Computed values

When NaCa3Gd4Ti3Ta4NbO28 (P2/m) (gap: own, wavelength: 193, period: 100, width: 30, height: 150) is calculated with r2SCAN, with independent particles, the thin-film refractive index (n) at λ = 193 nm is 2.05 and the Im(ñ) of the film at 193 nm is 0.91. We ran r2SCAN with the gap of G₀W₀@r2SCAN, with independent particles on Nd2Cd6S9 (P-31m) (gap: G0W0, wavelength: 193, period: 100, width: 30, height: 150) and found that its thin-film refractive index (n) at λ = 193 nm is 2.34 and its Im(ñ) of the film at 193 nm is 1.21.